CdAg2SiTeSe3 (Cm) | DD-RSH-CAM with spin-orbit coupling | calculated band-gap energy 1.5 eV
magnesium cobalt iron oxide (Mg14CoFeO16) (P4/mmm) | r2SCAN+U shifted to the HSE06 gap | photon energy at which the direct absorption coefficient reaches 1 μm⁻¹ 5.14 eV | calculated offset of the absorption onset above the band gap 1.84 eV | photon energy at which the direct absorption coefficient reaches 10 μm⁻¹ 5.93 eV | optical absorption coefficient for vertical transitions at a wavelength of 589 nm 0.00 per μm | ideal solar conversion efficiency of a 0.5 micron thick PV cell without phonon-assisted absorption 0.0 %
dysprosium iridium silicide (DyIr2Si2) (I4/mmm) | r2SCAN meta-GGA (remark: 4f levels left out) | calculated band-gap energy 0.0 eV
SrSiAs2O8 (C2/m) | r2SCAN meta-GGA | electron effective mass 0.48 m0
strontium indium germanide (Sr3In4Ge2) (C2/m) | r2SCAN meta-GGA | strontium 4d density of states at the Fermi energy per eV per strontium atom 0.17 | indium 5s density of states at the Fermi energy per eV per indium atom 0.042 | indium 5p density of states at the Fermi energy per eV per indium atom 0.15 | germanium 4s density of states at the Fermi energy per eV per germanium atom 0.058 | germanium 4p density of states at the Fermi energy per eV per germanium atom 0.12
Si(001)/ZrSi2(010) heterointerface with C atoms occupying Si sites, 1.69×10¹⁴ per cm² | r2SCAN meta-GGA (remark: another sort of site lies lower; the contact is strongly strained; a lone dopant may differ; an idealized interface; this method failed its lab check) | energy difference ΔE for Si-site substitution in bulk-like Si, measured from the main interface site 0.25 eV | energy change on moving the dopant from the main interface site to the Si lattice site in the seventh atomic layer on the Si side 0.26 eV | substitutional impurity energy in the third atomic plane of silicon, referenced to the principal interface site 0.28 eV | solute energy relative to the main interface site (Si site, second atomic layer on the Si side) 0.50 eV | energy change on moving the impurity from the main interface site to a substitutional site in the first silicon atomic layer 0.00 eV | energy of the interstitial configuration at the interface, measured from the primary interface site -0.19 eV
monoclinic YTaO4(010) contacted by hexagonal VB2(10-11) | r2SCAN+rVV10 with HSE06 band edges (remark: this method failed a lab check: a barrier's change between two metals on one substrate) | φ_Bn 0.976 eV | φ_Bp 4.66 eV
HfIrAl2 intermetallic (Cmcm) | r2SCAN meta-GGA | asymmetry parameter of the electric field gradient at Hf 0.78 | V_zz at the Al nucleus 1.73 ×10²¹ V/m² | asymmetry parameter of the electric field gradient at Al 0.20
Lu1.25Y3.75Ge3 (P6_3/mcm), random substitutional alloy | r2SCAN meta-GGA | enthalpy of formation -0.9 eV per atom
defect chalcopyrite In2ZnTe4, at 600 K | r2SCAN+rVV10 | median phonon MFP for thermal transport 31 nm | median v_g of heat-carrying phonons 1.6 km s⁻¹ | median phonon lifetime (heat-carrying modes) 20 ps
TaIrCu (Cmcm) | PET-OMAD-S (machine-learned potential) | enthalpy of formation -0.4 eV per atom
Li4SSe (R-3m) | PET-OMAD-S+D3(BJ) (machine-learned potential) | enthalpy of formation -1.4 eV per atom
C10H26IKN2O6 (P-1) | r2SCAN+rVV10 | ⟨V_Bader⟩(K) 20.2 Å3 | ⟨V_Bader⟩(C) 8.0 Å3 | ⟨V_Bader⟩(O) 18.2 Å3 | ⟨V_Bader⟩(N) 7.3 Å3 | ⟨V_Bader⟩(H) 5.3 Å3 | ⟨V_Bader⟩(I) 51.8 Å3
Li2PbW3O12 (P2/c) | r2SCAN+U | enthalpy of formation -2.1 eV per atom
sodium copper neptunium sulfide (Na2Cu2NpS4) (C2/m) | r2SCAN meta-GGA | Cu–S nearest-neighbor distance 2.31 Å | Np–S nearest-neighbor distance 2.70 Å | Na–S nearest-neighbor distance 2.90 Å
Cu2In intermetallic (Cmcm), +1.5% biaxial strain in the (001) plane, other dimensions held | MS-B86bl | near-Fermi-level density of states (DOS, window half-width ≈ 0.2 eV) 0.280 states/eV per atom